Calculated properties

We ran r²SCAN+rVV10 on SiC8.3N0.7 glass (ρ = 3.096 g/cm³) (remark: a learned potential made the glass; the glass is under strong stress) and found that its system pressure is 11.8 GPa.